First-principles data

CuAu₂In (P4/mmm) was studied in PBEsol, where its lowest q = 0 optical phonon frequency ν_opt (minus sign if imaginary) equals 55.62 cm-1, its mean linear thermal expansivity at 300 K equals 21.51 ×10⁻⁶ K⁻¹, its Grüneisen coefficient at a temperature of 300 K equals 3.559, its C_p at 300 K equals 105.40 J/(mol K) and its entropy at 298.15 K equals 193.96 J/(mol K).
chalcopyrite magnesium silicon diphosphide (MgSiP2) (I4̄2d) was studied in r2SCAN, where its lowest q = 0 optical phonon frequency ν_opt (minus sign if imaginary) equals 133.2 cm-1, its mean linear thermal expansivity at 300 K equals 3.155 ×10⁻⁶ K⁻¹, its Grüneisen coefficient at a temperature of 300 K equals 0.453, its C_p at 300 K equals 82.80 J/(mol K) and its entropy at 298.15 K equals 86.80 J/(mol K).
Within PET-OMAD-S (machine-learned potential), platinum monoboride (PtB) (P3̄m1) is found to have a lowest q = 0 optical phonon frequency ν_opt (minus sign if imaginary) of 76.67 cm-1, a mean linear thermal expansivity at 300 K of 9.208 ×10⁻⁶ K⁻¹, a CTE perpendicular to c at 300 K of 19.00 ×10⁻⁶ K⁻¹, a linear thermal expansivity along c at 300 K of -10.38 ×10⁻⁶ K⁻¹, a Grüneisen coefficient at a temperature of 300 K of 1.925 and a C_p at 300 K of 38.90 J/(mol K).
Mg2AgGaTe4 (I-42m) was studied in PBEsol, where its lowest q = 0 optical phonon frequency ν_opt (minus sign if imaginary) equals 36.19 cm-1, its mean linear thermal expansivity at 300 K equals 4.749 ×10⁻⁶ K⁻¹, its Grüneisen coefficient at a temperature of 300 K equals 0.476, its C_p at 300 K equals 190.72 J/(mol K) and its entropy at 298.15 K equals 335.68 J/(mol K).
SrMg5As4 (P-3m1) was studied in r2SCAN, where its lowest q = 0 optical phonon frequency ν_opt (minus sign if imaginary) equals 62.55 cm-1, its mean linear thermal expansivity at 300 K equals 15.54 ×10⁻⁶ K⁻¹, its Grüneisen coefficient at a temperature of 300 K equals 1.552, its C_p at 300 K equals 237.0 J/(mol K) and its entropy at 298.15 K equals 323.1 J/(mol K).
Ti2SnGeO8 (Cmmm) was studied in r2SCAN, where its lowest q = 0 optical phonon frequency ν_opt (minus sign if imaginary) equals 100.6 cm-1, its mean linear thermal expansivity at 300 K equals 5.307 ×10⁻⁶ K⁻¹, its Grüneisen coefficient at a temperature of 300 K equals 1.260, its C_p at 300 K equals 217.8 J/(mol K) and its entropy at 298.15 K equals 183.0 J/(mol K).
Within PET-OMAD-S (machine-learned potential), MgCu₂SiS₂Se₂ (Fmm2) is found to have a lowest q = 0 optical phonon frequency ν_opt (minus sign if imaginary) of 58.31 cm-1, a mean linear thermal expansivity at 300 K of 7.244 ×10⁻⁶ K⁻¹, a Grüneisen coefficient at a temperature of 300 K of 0.830, a C_p at 300 K of 180.40 J/(mol K) and an entropy at 298.15 K of 250.40 J/(mol K).
antifluorite dilithium sulfide (Li2S) (Fm3̄m) was studied in PET-OMAD-S (machine-learned potential), where its lowest q = 0 optical phonon frequency ν_opt (minus sign if imaginary) equals 331.2 cm-1, its mean linear thermal expansivity at 300 K equals 25.72 ×10⁻⁶ K⁻¹, its Grüneisen coefficient at a temperature of 300 K equals 1.314, its C_p at 300 K equals 64.53 J/(mol K) and its entropy at 298.15 K equals 60.06 J/(mol K). Experiment gives it a standard entropy of 61 J/(mol K) (298 K).
MoSi2-type Ti2Pd (I4/mmm) was studied in PET-OMAD-S (machine-learned potential), where its lowest q = 0 optical phonon frequency ν_opt (minus sign if imaginary) equals 157.3 cm-1, its mean linear thermal expansivity at 300 K equals 11.77 ×10⁻⁶ K⁻¹, its Grüneisen coefficient at a temperature of 300 K equals 1.925, its C_p at 300 K equals 71.04 J/(mol K) and its entropy at 298.15 K equals 95.13 J/(mol K).
Within PBEsol, vanadium diarsenide (VAs2) (C2/m) is found to have a lowest q = 0 optical phonon frequency ν_opt (minus sign if imaginary) of 131.3 cm-1, a mean linear thermal expansivity at 300 K of 8.486 ×10⁻⁶ K⁻¹, a Grüneisen coefficient at a temperature of 300 K of 1.425, a C_p at 300 K of 68.64 J/(mol K) and an entropy at 298.15 K of 79.50 J/(mol K).
Sr₂CuO₂I (R3̄m) was studied in PBEsol, where its lowest q = 0 optical phonon frequency ν_opt (minus sign if imaginary) equals 54.31 cm-1, its mean electronic dielectric constant ε_∞ equals 4.220, its mean linear thermal expansivity at 300 K equals 11.72 ×10⁻⁶ K⁻¹, its Grüneisen coefficient at a temperature of 300 K equals 1.113, its C_p at 300 K equals 134.40 J/(mol K) and its entropy at 298.15 K equals 200.76 J/(mol K).
Within PET-OMAD-S (machine-learned potential), RhAl₃ (Pm3̄n) is found to have a lowest q = 0 optical phonon frequency ν_opt (minus sign if imaginary) of 134.0 cm-1, a mean linear thermal expansivity at 300 K of 13.95 ×10⁻⁶ K⁻¹, a Grüneisen coefficient at a temperature of 300 K of 2.196, a C_p at 300 K of 91.44 J/(mol K) and an entropy at 298.15 K of 110.00 J/(mol K).
Within PET-OMAD-S (machine-learned potential), Rh₂Ir (Immm) is found to have a lowest q = 0 optical phonon frequency ν_opt (minus sign if imaginary) of 150.4 cm-1, a mean linear thermal expansivity at 300 K of 6.772 ×10⁻⁶ K⁻¹, a Grüneisen coefficient at a temperature of 300 K of 2.200, a C_p at 300 K of 71.52 J/(mol K) and an entropy at 298.15 K of 93.63 J/(mol K).
Within PET-OMAD-S (machine-learned potential), Sn₂PbSiO₈ (C2/m) is found to have a lowest q = 0 optical phonon frequency ν_opt (minus sign if imaginary) of 90.92 cm-1, a mean linear thermal expansivity at 300 K of 6.162 ×10⁻⁶ K⁻¹, a Grüneisen coefficient at a temperature of 300 K of 1.196, a C_p at 300 K of 222.4 J/(mol K) and an entropy at 298.15 K of 211.9 J/(mol K).
Within r2SCAN, dinickel silicide (Ni2Si) (Fm3̄m) is found to have a lowest q = 0 optical phonon frequency ν_opt (minus sign if imaginary) of 251.6 cm-1, a mean linear thermal expansivity at 300 K of 8.657 ×10⁻⁶ K⁻¹, a Grüneisen coefficient at a temperature of 300 K of 1.583, a C_p at 300 K of 67.11 J/(mol K) and an entropy at 298.15 K of 72.81 J/(mol K). When Ni2Si (Pnma) is measured, the linear thermal expansion coefficient is 16.5 10⁻⁶/K (298 K) and the heat capacity is 16.8 cal/(mol K) (293 K).
Within PET-OMAD-S (machine-learned potential), ScGaAl₂N₄ (Cm) is found to have a lowest q = 0 optical phonon frequency ν_opt (minus sign if imaginary) of 171.5 cm-1, a mean linear thermal expansivity at 300 K of 3.280 ×10⁻⁶ K⁻¹, a Grüneisen coefficient at a temperature of 300 K of 0.703, a C_p at 300 K of 136.80 J/(mol K) and an entropy at 298.15 K of 112.64 J/(mol K).